DFT results

Q: What does r2SCAN meta-GGA give for Nb<sub>3</sub>Mn<sub>8</sub>Al (space group Cm, monoclinic)?
A: The electrons per atom (filled shells, Nb 4d) is 4.4, the band centre from the Fermi level (filled shells, Nb 4d) is -2.12 eV, the electrons per atom (filled shells, Mn 3d) is 5.7, the band centre from the Fermi level (filled shells, Mn 3d) is -2.81 eV, the electrons per atom (filled shells, Al 3p) is 2.6 and the band centre from the Fermi level (filled shells, Al 3p) is -3.28 eV.